Simulation summary

ordered W<sub>0.5</sub>Mo<sub>0.5</sub>Se<sub>2</sub> (P-6m2, #187), (0001) surface plane, top layer Se, then Mo, from the bulk band edges; r²SCAN+rVV10; surface EA 4.05 eV